Simulation summary

| formula | space group | system | functional | remark | result | experiment |
|---|---|---|---|---|---|---|
| Cu3Ag3P2S8 | P1 | V_S, Wyckoff position 1a at (0.4, 0.5, 0.78), chemical potentials most favourable to the defect | r²SCAN with HSE06 band edges | further charges may be stable | formation energy (EF = Eg/2) 0.74 eV | - |
| Sn4Cu4Pr3 | Immm | - | r²SCAN | - | Drude plasma frequency in the a direction 3.6 eV; Drude plasma frequency along b 2.7 eV; Drude plasma energy ħω_p in the c direction 2.4 eV | - |
| B1 SrS | - | - | rev-vdW-DF2 | - | unit cell dimension a 6.008 angstrom | a = 6.024 Å (rock-salt (B1)) |
| RhSi | P21/c | - | PBE0 | - | formation energy from the elements -1.1 eV atom⁻¹ | RhSi (P213): formation enthalpy -122.17 kJ/mol, or -0.63312 eV/atom |
| Ga4HgP4Se | R3m | V_Ga, Wyckoff position 3a at (0, 0, 0.59), chemical potentials most favourable to the defect | r²SCAN with HSE06 band edges | - | defect formation energy ΔHD,q (q = +3, EF = EV) 1.71 eV; defect formation energy ΔHD,q (q = +2, EF = EV) 1.52 eV; defect formation energy ΔHD,q (q = +1, EF = EV) 1.70 eV; defect formation energy ΔHD,q (q = 0, EF = EV) 1.73 eV; defect formation energy ΔHD,q (q = -1, EF = EV) 2.14 eV; defect formation energy ΔHD,q (q = -3, EF = EV) 4.31 eV | - |
| Ga2RuMg8 | C2/m | - | r²SCAN | - | modulus of rigidity (G) 28.5 GPa; tensile modulus 72.1 GPa; Poisson's ratio ν 0.27; crystallographic density Dx 3.38 g/cm³; inverse volume compressibility 51.0 GPa | - |
| Cd3Rb2SiAs4 | Cm | - | HSE | - | theoretical energy band gap 0.0 eV | - |
| Pd4Ti2HfSb4 | I-42m | (110) surface, Pd termination above Ti2Sb2 and, on the other side, HfPd2Sb2 termination above Pd | r²SCAN | - | mean E_surf 1.38 J m-2; mean direction-averaged surface stress (tensile positive) 1.3 N/m | - |
| ZnRuCoTi | P4mm | - | r²SCAN | - | avg. Bader charge (Ti) 1.41 e; avg. Bader charge (Co) -0.56 e; avg. Bader charge (Ru) -0.97 e; avg. Bader charge (Zn) 0.12 e | - |
| C11H12Cl3N2O2PS | P-1 | - | r²SCAN+rVV10 shifted to the HSE06 gap | - | direct absorption onset at α = 1 μm⁻¹ 4.29 eV; theoretical absorption onset energy minus bandgap 0.03 eV; direct absorption onset at α = 10 μm⁻¹ 4.30 eV; α at 589 nm (direct transitions only) 0.00 per μm; ideal solar cell efficiency for a 0.5 μm thick absorber with direct absorption only 0.0 % | - |
| NdCrOSe2 | C2/m | (20-1) surface, ending in Se over Cr | r²SCAN | - | work function φ 6.0 eV | - |
| LiTl(110) (Pm-3m) on a Ba2ZnBi2(010) (Ibam) substrate | - | - | r²SCAN+rVV10 with HSE06 band edges | this method failed a lab check: a barrier's change between two metals on one substrate | ΦBn 0.15 eV; ΦBp -0.12 eV | - |
| HgCd2Te3 | Cc | (010) surface, thickness t = 6.9 Å | optB88-vdW | - | surface ionization energy 5.3 eV | - |
| HgAgSr2 | Amm2 | - | r²SCAN | - | nearest-neighbour Ag–Hg distance 2.99 angstrom; nearest-neighbour Sr–Ag distance 3.39 angstrom; nearest-neighbour Sr–Hg distance 3.39 angstrom | - |
| InCoTlCl6 | C2 | - | r²SCAN+U+rVV10 | - | mean Tl Bader volume 32.9 Å³; mean Co Bader volume 10.6 Å³; mean In Bader volume 13.6 Å³; mean Cl Bader volume 30.8 Å³ | - |
| Ca2IrGa | R3m | 193Ir Mössbauer spectrum | r²SCAN+rVV10 | - | Ir isomer shift δ (vs. Ir metal) 1.34 mm/s | - |
| Pd4Ti2ZrSb4 | I-42m | - | r²SCAN | - | electron effective mass in the ab plane 2.9 m_e; electron effective mass along the c axis 0.84 m_e | - |
| AuSe | C2/m | - | r²SCAN+D4 | - | net spin moment 0.0 μB per atom | - |
| Zn2Pd3 | Cmmm | (511) surface | r²SCAN | - | surface formation energy 1.4 J m-2 | - |
| Al6InP7 | R3m | - | PET-OMat-S+D3(BJ) (machine-learned potential) | - | lowest ω_opt(Γ) (< 0 if imaginary) 42.24 1/cm | - |
| UCaLiF8 | I-4 | evaluated at temperature T = 300 K | r²SCAN+U | - | frequency ω at which the normalized cumulative κL reaches 50% 28 1/cm; frequency ω at which the normalized cumulative κL reaches 90% 135 1/cm | - |
| GeSe2 | R-3m | - | r²SCAN+rVV10 | - | cell volume per atom 23 Å3/atom | - |
| InZr4AgC2 | P-6m2 | - | GGA-PBEsol | - | lowest ω_opt(Γ) (< 0 if imaginary) 49.84 1/cm; ρph(300 K) in the ab plane 36.08 μΩ-cm; phonon-limited resistivity along the c axis at 300 K 301.3 μΩ-cm; electron-phonon interaction constant lambda 0.758; electron mean free path (EMFP) at 300 K 4.085 nm | - |
| Pm-3m Ca3BiN(110) on Pnma Sr3SiO(100) | - | - | r²SCAN+rVV10 with HSE06 band edges | - | conduction-band edge of Ca3BiN above that of Sr3SiO 0.04 eV | - |